Ga5P3Se3 (No. 25) by SCAN+rVV10 -> unit cell volume (11 atoms) 243.4 Å³